First-principles data

SrSn3S4 (Pm)
functional: r2SCAN+rVV10
polar well depth upper bound: 46.6 meV/atom
non-polar reference's energy above the crystal: 46.6 meV/atom

La2YAuTe5 (Cmc21)
functional: r2SCAN+rVV10
polar well depth upper bound: 46.4 meV/atom
non-polar reference's energy above the crystal: 46.4 meV/atom